Calculated properties

1. ZrTaAu8 (Cmmm): HISS unit cell volume (Z = 2) 357.7 Å³, volume per atom 17.89 Å³
2. MgNiGa (P-62m): r2SCAN unit cell volume 129.1 Å³, number of atoms in the cell 9
3. TlYZr2S6 (P63/mcm): r²SCAN+rVV10 unit cell volume 557.8 Å³, number of atoms in the cell 20
4. Ti2NbCN2 (I4mm): PBE unit cell volume (12 atoms) 122.7 Å³